Calculated properties

LaCu4Al6 (Pbam, no. 55) / r²SCAN / volume of the unit cell (Z = 4) 717.2 Å³
Rh4Al21 (Cmce, no. 64) / r²SCAN / conventional cell volume 1644 Å³ / number of atoms in the cell 100 / volume per atom 16.44 Å³
SnSi (Cm, no. 8) / SevenNet-0 (machine-learned potential) (remark: doubtful: it relaxed to a cell whose proportions differ from the given one's by over 8%) / volume of the conventional unit cell 543.5 Å³ / number of formula units Z 10
Hg3MgSe4 (R3m, no. 160) / r²SCAN / cell volume (hexagonal axes) 689.2 Å³ / number of formula units Z 3
MgTe2O5 (Pbcn, no. 60) / PBE0 / cell volume 468.2 Å³ / number of formula units Z 4
In2PAs (P-4m2) / PBE / unit cell volume 112.0 Å³ / number of atoms in the cell 4
sulvanite Cu3NbS4 / r²SCAN / cell volume (Z = 1) 165.0 Å³ / volume per atom 20.63 Å³
CrRh2VO6 (Pc, no. 7) / r2SCAN+U / unit cell volume 205.0 Å³ / number of atoms in the cell 20
Cu2ZnSnS3Se (Cc) / PET-MAD-S 1.6 (machine-learned potential) / cell volume (32 atoms) 664.3 Å³ / volume per atom 20.76 Å³
SnGeO4 (I41/a, no. 88) / SevenNet-0+D3(BJ) (machine-learned potential) / unit-cell volume (24 atoms) 255.3 Å³
Li2BeF4 (Cmcm, no. 63) / r²SCAN / conventional cell volume (28 atoms) 264.0 Å³
Ir3Pd13Sb16 (P2/m, no. 10) / r²SCAN / unit cell volume 653.1 Å³ / number of formula units Z 1
TiVMo2Pd2 (Imma, no. 74) / PBEsol / volume of the conventional unit cell (Z = 4) 353.1 Å³
Ti2PS2 (R-3m, no. 166) / r2SCAN+rVV10 / unit-cell volume (hexagonal axes) 266.1 Å³ / number of formula units Z 3
TiNbV4 (F-43m, no. 216) / MACE-MPA-0 (machine-learned potential) / cell volume V 358.8 Å³ / number of formula units Z 4 / volume per atom 14.95 Å³
TaMo7 (I4/mmm, no. 139) / EAM (force field) / conventional cell volume 253.6 Å³ / number of formula units Z 2
In2Ga4Te3S3 (Cm, no. 8) / MACE-MPA-0+D3(BJ) (machine-learned potential) / cell volume (Z = 2) 633.2 Å³
cubic BaZrO3 / SevenNet-0 (machine-learned potential) / conventional cell volume (5 atoms) 77.02 Å³
Zn3Cd5S4Se2Te2 (Cm, no. 8) / PBEsol / volume of the conventional unit cell 817.5 Å³ / number of formula units Z 2
GeSb2Te4 (R-3m, no. 166) / PET-MAD-S 1.6 (machine-learned potential) / cell volume (hexagonal axes, Z = 3) 628.2 Å³ / volume per atom 29.91 Å³
Na2PbGeSe4 (Cm, no. 8) / PBEsol / unit cell volume 390.2 Å³ / number of formula units Z 2
KTlO2 (R-3m, no. 166) / PBE / unit cell volume (hexagonal axes) 197.4 Å³ / number of formula units Z 3
TiFeO3 (Cmcm, no. 63) / MACE-MPA-0 (machine-learned potential) / unit cell volume 204.0 Å³ / number of atoms in the cell 20 / volume per atom 10.20 Å³
Zr2TiTe (I-4, no. 82) / r²SCAN / cell volume 690.9 Å³ / number of formula units Z 8 / volume per atom 21.59 Å³